First-principles data

r²SCAN predicts that Ba4Mg3In2 (C2/m) has a plasma energy of 1.93 eV, a Fermi velocity v_F (rms) of 3.06 ×10⁵ m/s, an electrical resistivity times electron MFP of 44.2 ×10⁻¹⁶ Ω m², a plasma frequency along the direction where it is lowest of 1.41 eV, a highest plasma frequency ω_p in any direction of 2.41 eV and a ρλ product along the best axis of 30.6 ×10⁻¹⁶ Ω m².
r²SCAN gives Ni4PtGa (Imma) a plasma energy of 4.14 eV, a Fermi velocity v_F (rms) of 3.03 ×10⁵ m/s, an electrical resistivity times electron MFP of 11.4 ×10⁻¹⁶ Ω m², a plasma frequency along the direction where it is lowest of 3.52 eV, a highest plasma frequency ω_p in any direction of 4.49 eV and a ρλ product along the best axis of 8.66 ×10⁻¹⁶ Ω m².
r²SCAN predicts that Sr2Au4Al3Sn (P-4m2) has a plasma energy of 4.73 eV, a Fermi velocity v_F (rms) of 7.16 ×10⁵ m/s, an electrical resistivity times electron MFP of 16.3 ×10⁻¹⁶ Ω m², a plasma frequency along the direction where it is lowest of 2.10 eV, a highest plasma frequency ω_p in any direction of 5.60 eV and a ρλ product along the best axis of 11.8 ×10⁻¹⁶ Ω m².
r2SCAN+rVV10 gives La4Bi2AsS (Imma) a plasma energy of 2.74 eV, a Fermi velocity v_F (rms) of 5.10 ×10⁵ m/s, an electrical resistivity times electron MFP of 34.6 ×10⁻¹⁶ Ω m², a plasma frequency along the direction where it is lowest of 2.68 eV, a highest plasma frequency ω_p in any direction of 2.78 eV and a ρλ product along the best axis of 33.4 ×10⁻¹⁶ Ω m².
r²SCAN predicts that Y2RuGe2 (C2/m) has a plasma energy of 1.98 eV, a Fermi velocity v_F (rms) of 2.52 ×10⁵ m/s, an electrical resistivity times electron MFP of 35.1 ×10⁻¹⁶ Ω m², a plasma frequency along the direction where it is lowest of 1.65 eV, a highest plasma frequency ω_p in any direction of 2.24 eV and a ρλ product along the best axis of 27.0 ×10⁻¹⁶ Ω m².
r²SCAN predicts that Ti4AuC3 (P6_3/mmc) has a plasma energy of 3.15 eV, a Fermi velocity v_F (rms) of 3.32 ×10⁵ m/s, an electrical resistivity times electron MFP of 18.0 ×10⁻¹⁶ Ω m², a plasma frequency along the direction where it is lowest of 3.04 eV, a highest plasma frequency ω_p in any direction of 3.36 eV and a ρλ product along the best axis of 16.2 ×10⁻¹⁶ Ω m².
r²SCAN gives Ir2FeAl (Fm-3m) a plasma energy of 4.46 eV, a Fermi velocity v_F (rms) of 4.59 ×10⁵ m/s, an electrical resistivity times electron MFP of 17.3 ×10⁻¹⁶ Ω m² and a spin polarization of the current of 73 %.
r²SCAN gives CaPd5Si3 (Pnma) a plasma energy of 3.39 eV, a Fermi velocity v_F (rms) of 4.43 ×10⁵ m/s, an electrical resistivity times electron MFP of 20.5 ×10⁻¹⁶ Ω m², a plasma frequency along the direction where it is lowest of 2.43 eV, a highest plasma frequency ω_p in any direction of 3.93 eV and a ρλ product along the best axis of 15.3 ×10⁻¹⁶ Ω m².
r²SCAN gives Ca2RhN2 (C2/m) a plasma energy of 0.87 eV, a Fermi velocity v_F (rms) of 1.64 ×10⁵ m/s, an electrical resistivity times electron MFP of 124 ×10⁻¹⁶ Ω m², a plasma frequency along the direction where it is lowest of 0.44 eV, a highest plasma frequency ω_p in any direction of 1.29 eV and a ρλ product along the best axis of 63.3 ×10⁻¹⁶ Ω m².
r²SCAN predicts that ZrPt4Zn3 (Pmma) has a plasma energy of 4.26 eV, a Fermi velocity v_F (rms) of 6.96 ×10⁵ m/s, an electrical resistivity times electron MFP of 19.8 ×10⁻¹⁶ Ω m², a plasma frequency along the direction where it is lowest of 3.82 eV, a highest plasma frequency ω_p in any direction of 4.47 eV and a ρλ product along the best axis of 17.7 ×10⁻¹⁶ Ω m².
r²SCAN gives HfNi5Ge (P4/mmm) a plasma energy of 2.69 eV, a Fermi velocity v_F (rms) of 4.03 ×10⁵ m/s, an electrical resistivity times electron MFP of 33.5 ×10⁻¹⁶ Ω m², a plasma frequency along the direction where it is lowest of 2.59 eV, a highest plasma frequency ω_p in any direction of 2.74 eV and a ρλ product along the best axis of 32.8 ×10⁻¹⁶ Ω m².
r²SCAN gives SrNiSn3 (Cmmm) a plasma energy of 3.98 eV, a Fermi velocity v_F (rms) of 6.36 ×10⁵ m/s, an electrical resistivity times electron MFP of 21.2 ×10⁻¹⁶ Ω m², a plasma frequency along the direction where it is lowest of 2.50 eV, a highest plasma frequency ω_p in any direction of 4.81 eV and a ρλ product along the best axis of 15.7 ×10⁻¹⁶ Ω m².